In the lab, HgS (P3121) shows a formation enthalpy of -58.2 kJ/mol (298 K, red form). DFT-HSE06 gives rock salt HgS (Fm-3m) an E_form of 0.0 eV atom⁻¹.

WC predicts that MoNi2Pt (I-4m2) (remark: doubtful: it includes the strain energy of another functional's geometry) has an E_form of -0.2 eV atom⁻¹.

DFT (LDA) gives As2Ga4InP3 (R3m) (remark: doubtful: it includes the strain energy of another functional's geometry) an E_form of -0.3 eV atom⁻¹.

DFT-r2SCAN gives Mn3Nb2Si (P63/mmc) an E_form of -0.3 eV atom⁻¹.